At the HSE06 hybrid DFT level, Ti<sub>3</sub>SnSe<sub>3</sub>Te<sub>5</sub> (space group P3m1, #156) shows a calculated band gap of 0.00 eV.